Formula, Symmetry, Case, Theory, Remark, Result
SiC, -, "Mo_i migration, 4H, q = +1, unpaired electrons: 1", RPA+ on r2SCAN's orbitals, this method missed its lab check, barrier height for (0 0 1) in-plane migration 3.81 eV
ZrSiO4, #141, "Ca_i migration, zircon-type, q = +2", DFT-HSE06, -, migration barrier along [0 0 1] 0.10 eV
Cu2InGaTe4, #121, "copper vacancy hopping, ion charge: 1, path: the easiest", r2SCAN+rVV10 on a learned potential's paths, -, migration barrier E_m 1.04 eV
Ge, -, "Cu_i migration, diamond-cubic, q = +1", DFT-r2SCAN, "The lowest form's or the saddle's largest moves, in the smaller cell and then in HSE06, add up to over 0.8 Å, so HSE06's value is less sure", migration energy barrier for 3D percolation 0.07 eV
InP, #216, "Ta_i migration, zinc-blende, q = +4, unpaired electrons: 1", DFT-HSE06, -, migration energy (E_m) for three-dimensional transport 1.91 eV
BN, -, "He_i migration, zinc-blende, q = 0", CCSD(T) embedded in RPA+, this method missed its lab check, migration energy barrier for 3D percolation 2.44 eV
ZnTe, -, "B_i migration, zinc-blende, q = +1", RPA+ on HSE06's orbitals, "In earlier runs, with structures that HSE06 relaxed itself, its barrier was 0.99 eV, so r2SCAN's may not suit this or the later methods; this method missed its lab check", migration energy barrier for 3D percolation 0.68 eV
Si2N2O, #36, "Co_i migration, orthorhombic, q = +1, unpaired electrons: 2", DFT-r2SCAN, -, migration barrier along [0 0 1] 0.29 eV; upper limit of the migration energy within the (1 0 0) plane 2.96 eV
MgTe, #216, "tellurium vacancy hopping, ion charge: -2, path: the easiest", r2SCAN+rVV10 on a learned potential's paths, -, migration barrier E_m 1.24 eV
SiGe, -, "W migration by the interstitial mechanism, ordered zinc-blende, charge 0", RPA+ on HSE06's orbitals, "At the highest saddle the closed shell isn't the lowest electronic state; If the spin changes on the way, to 2 unpaired electrons, the barrier in r2SCAN could be as low as 2.16 eV; If the spin changes on the way, to 2 unpaired electrons, the barrier in HSE06 could be as low as 2.18 eV; If the spin changes on the way, to 4 unpaired electrons, the barrier in r2SCAN in the smaller cell could be as low as 2.20 eV; HSE06's own value at that k-point differs by 0.33 eV from that with the cell's usual sampling, so the defect's levels disperse or its state differs", migration energy barrier for 3D percolation 2.57 eV
Ga2O3, #12, "Co_i migration, β-phase, q = +3", DFT-HSE06, "r2SCAN's barrier changed by -0.31 eV from the smaller supercell to the larger, so it may not be converged in the cell's size; At the highest saddle the closed shell isn't the lowest electronic state; If the spin changes on the way, to 4 unpaired electrons, the barrier in r2SCAN in the smaller cell could be as low as 1.05 eV; In r2SCAN, in the smaller cell, this record's own spin lies at only 0.96 eV at the highest saddle of the path with 4 unpaired electrons; If the spin changes on the way, to 2 unpaired electrons, the barrier in r2SCAN could be as low as 0.83 eV; If the spin changes on the way, to 2 unpaired electrons, the barrier in HSE06 could be as low as 0.78 eV; In r2SCAN, in the smaller cell, this record's own spin lies at only 0.80 eV at the highest saddle of the path with 2 unpaired electrons", migration barrier along [0 1 0] 1.86 eV
Pt, #225, "indium–vacancy pair moving on the platinum sublattice, fcc", DFT-r2SCAN, -, migration energy (E_m) for three-dimensional transport 1.18 eV; energy of the highest saddle point for an impurity jump 0.64 eV; activation energy for diffusion 1.69 eV; vacancy formation energy (VFE) 0.58 eV; impurity-vacancy binding energy (positive for attraction) 0.06 eV
AlN, #186, "boron–vacancy pair moving on the aluminum sublattice, wurtzite, q = -3", DFT-HSE06, -, migration energy for two-dimensional diffusion in the (0 0 1) plane 1.93 eV; energy of the highest saddle point for an impurity jump 1.56 eV
C, -, "Ge migration by the interstitial mechanism, diamond-cubic, charge +2", DFT-HSE06, -, migration energy barrier for 3D percolation 5.04 eV
GaAs, -, "Mn_i migration, zinc-blende, q = +2, unpaired electrons: 5", RPA+ on r2SCAN's orbitals, -, migration energy barrier for 3D percolation 0.75 eV
KI, -, "potassium vacancy hopping, rock-salt, q = -1", DFT-r2SCAN, -, hopping barrier ΔE_m for the shortest site-to-site jump (5.02 Å) 0.60 eV